DFT results

HSE06 + spin-orbit coupling predicts that a GaAs0.25P0.75/Al0.375Ga0.625As heterostructure, strained to GaAs (001) has an electron barrier from the first layer into the second of 0.144 eV, a hole barrier from the first layer into the second of 0.0184 eV, a theoretical first layer's gap of 1.65 eV and a theoretical second layer's gap of 1.81 eV.
HSE06 + spin-orbit coupling gives a Zn0.5Cd0.5S0.5625Te0.4375/CdS0.4375Se0.5625 heterostructure, strained to MgSe (110) an electron barrier from the first layer into the second of -0.423 eV, a hole barrier from the first layer into the second of 0.429 eV, a theoretical first layer's gap of 1.62 eV and a theoretical second layer's gap of 1.63 eV.
HSE06 + spin-orbit coupling gives a GaAs/In0.3125Al0.25Ga0.4375P heterostructure, strained to GaAs (001) an electron barrier from the first layer into the second of 0.205 eV, a hole barrier from the first layer into the second of 0.535 eV, a theoretical first layer's gap of 1.304 eV and a theoretical second layer's gap of 2.044 eV.
HSE06 + spin-orbit coupling predicts that an In0.1875Al0.0625Ga0.75As/Al0.4375Ga0.5625As0.75Sb0.25 heterostructure, strained to GaAs (001) has an electron barrier from the first layer into the second of 0.468 eV, a hole barrier from the first layer into the second of -0.136 eV, a theoretical first layer's gap of 1.12 eV and a theoretical second layer's gap of 1.45 eV.
HSE06 + spin-orbit coupling gives an Al0.25Ga0.75As0.8125P0.1875/GaAs heterostructure, strained to GaAs (110) an electron barrier from the first layer into the second of -0.229 eV, a hole barrier from the first layer into the second of -0.208 eV, a theoretical first layer's gap of 1.742 eV and a theoretical second layer's gap of 1.304 eV.
HSE06 + spin-orbit coupling predicts that InAs0.1875P0.75Sb0.0625/In0.4375Al0.5625P0.625Sb0.375 on InP(001) has an electron barrier from the first layer into the second of 0.735 eV, a hole barrier from the first layer into the second of -0.135 eV, a theoretical first layer's gap of 0.917 eV and a theoretical second layer's gap of 1.517 eV.
a dielectric-dependent hybrid + spin-orbit coupling predicts that a PbHfO3/Na0.5Ag0.5TaO3 heterostructure, strained to La0.5Y0.5ScO3 (001) (remark: this method failed a lab check: barrier for electrons) has an electron barrier from the first layer into the second of 0.059 eV.